First-principles data

Q: What does MACE-MPA-0 (machine-learned potential) give for rhombohedral Ga2InAu4 (R-3m, rhombohedral)?
A: The volume of the unit cell (hexagonal axes) is 448.1 Å³ and the number of formula units Z is 3.

Q: What does MACE-MPA-0 (machine-learned potential) give for orthorhombic ordered Mg0.6Zn0.4Se (Immm, orthorhombic)?
A: The unit cell volume is 404.3 Å³, the number of atoms in the cell is 20 and the volume per atom is 20.22 Å³.

Task: estimate the HSE06 result for rhombohedral Zn4Cd2S5Se (R3m, rhombohedral).
Answer: volume of the conventional unit cell (hexagonal axes) 801.7 Å³, number of atoms in the cell 36 and volume per atom 22.27 Å³

Q: What does HSE06 give for Pb3CdS4 (R-3m)?
A: The unit cell volume (hexagonal axes) is 597.0 Å³ and the number of formula units Z is 3.

Task: estimate the r²SCAN+rVV10 result for monoclinic argentic fluoride (C2/m, monoclinic).
Answer: unit cell volume (6 atoms) 78.90 Å³

Task: estimate the r²SCAN+rVV10 result for monoclinic Pb3Po2Br2 (C2/m, monoclinic).
Answer: unit cell volume 514.5 Å³ and number of atoms in the cell 14

Task: estimate the r2SCAN result for trigonal Ru5ScSr18Na6O36 (P-3, trigonal).
Answer: conventional cell volume (Z = 1) 930.6 Å³

Q: What does r²SCAN+rVV10 give for monoclinic GaYCl4 (C2/c, monoclinic)?
A: The cell volume is 683.0 Å³, the number of formula units Z is 4 and the volume per atom is 28.46 Å³.

Q: What does r2SCAN give for NbMo2Al8 (C2/m)?
A: The unit-cell volume (Z = 2) is 335.1 Å³ and the volume per atom is 15.23 Å³.

Task: estimate the PBE result for rhombohedral HfBi2BaO6 (R32, rhombohedral).
Answer: unit cell volume (hexagonal axes) 529.8 Å³ and number of atoms in the cell 30

Task: estimate the vdW-DF-C09 result for rhombohedral WTi3HfC5 (R3m, rhombohedral).
Answer: cell volume (hexagonal axes) 315.2 Å³ and number of atoms in the cell 30

Q: What does r²SCAN+rVV10 give for monoclinic TiVO7N (P21/c, monoclinic)?
A: The conventional cell volume (Z = 4) is 522.4 Å³.

Task: estimate the r2SCAN result for tetragonal calcium dihydride (P42/mnm, tetragonal).
Answer: cell volume V (6 atoms) 94.35 Å³ and volume per atom 15.73 Å³

Q: What does MACE-MPA-0 (machine-learned potential) give for orthorhombic TaCuO3 (Cmcm, orthorhombic)?
A: The conventional cell volume (20 atoms) is 336.4 Å³ and the volume per atom is 16.82 Å³.

Task: estimate the r²SCAN+D4 result for triclinic N2S6O4 (P1, triclinic).
Answer: unit cell volume (12 atoms) 216.0 Å³ and volume per atom 18.00 Å³

Q: What does HSE12+SOC give for orthorhombic AgYSrSe3 (Cmcm, orthorhombic)?
A: The cell volume (24 atoms) is 617.6 Å³.

Task: estimate the PBEsol result for Pb3Sn2SeTe4 (I4/mmm).
Answer: cell volume V 629.5 Å³ and number of atoms in the cell 20

Q: What does PET-OMat-S (machine-learned potential) give for hexagonal Co3Rh (P-6m2, hexagonal)?
A: The unit cell volume (4 atoms) is 47.38 Å³.

Q: What does PBEsol give for orthorhombic ordered LaCu2As0.5P1.5 (Amm2, orthorhombic)?
A: The unit cell volume (20 atoms) is 337.4 Å³ and the volume per atom is 16.87 Å³.

Task: estimate the LDA result for tetragonal MoAlZrN3 (I4mm, tetragonal).
Answer: unit-cell volume 118.9 Å³ and number of atoms in the cell 12

Task: estimate the PBEsol result for Lu2O2S (P-3m1).
Answer: unit cell volume 75.64 Å³ and number of formula units Z 1

Q: What does MACE-MPA-0 (machine-learned potential) give for tetragonal CuNa5N2 (I4/mmm, tetragonal)?
A: The unit cell volume is 376.8 Å³ and the number of atoms in the cell is 16.

Q: What does HSE06 give for InAlPAs (R3m)?
A: The volume of the conventional unit cell (hexagonal axes) is 582.9 Å³ and the number of formula units Z is 6.

Q: What does OFR2 give for monoclinic BiLaNa2S4 (P2/m, monoclinic)?
A: The volume of the unit cell (8 atoms) is 190.9 Å³ and the volume per atom is 23.86 Å³.

Q: What does r²SCAN+D4 give for tetragonal RbClF (I4/mmm, tetragonal)?
A: The cell volume is 293.2 Å³, the number of atoms in the cell is 12 and the volume per atom is 24.43 Å³.

Task: estimate the PBEsol result for CsNaTa2O6 (P4/mmm).
Answer: unit cell volume (10 atoms) 130.2 Å³

Task: estimate the r2SCAN result for orthorhombic CaLiN (Pnma, orthorhombic).
Answer: volume of the unit cell 169.3 Å³, number of formula units Z 4 and volume per atom 14.11 Å³

Q: What does PBEsol give for tetragonal Cu5Ni4 (I4/mmm, tetragonal)?
A: The cell volume (Z = 2) is 195.0 Å³.

Task: estimate the rVV10 result for hexagonal tin(II) oxide (P63mc, hexagonal).
Answer: conventional cell volume 159.5 Å³, number of atoms in the cell 8 and volume per atom 19.94 Å³

Q: What does PET-MAD-S 1.6 (machine-learned potential) give for tetragonal Nb2ZrCN2 (I4mm, tetragonal)?
A: The conventional cell volume is 138.7 Å³ and the number of formula units Z is 2.

Task: estimate the r²SCAN+rVV10 result for monoclinic Pd2Se3S (C2/m, monoclinic).
Answer: unit-cell volume 462.5 Å³ and number of formula units Z 4

Task: estimate the r2SCAN result for Li2BeH4 (Fd-3m).
Answer: volume of the conventional unit cell (Z = 8) 413.3 Å³